Calculated properties

[r²SCAN] AmAsO₄ (space group I4₁/a), at 300 kelvin: wavenumber below which vibrational modes carry 50% of the heat current = 48 1/cm, wavenumber below which vibrational modes carry 90% of the heat current = 185 1/cm